| Compound | Symmetry | Case | observed | Method | Remark | αV/3 (300 K) [ppm/°C] |
|---|---|---|---|---|---|---|
| Si | Ia-3 | at 2 GPa | Si (fcc, Fd-3m) at ambient pressure: linear thermal expansion coefficient 2.5 10⁻⁶/K (293 K) | DFT (PBEsol) | doubtful: two programs disagree under PBEsol | -2.337 |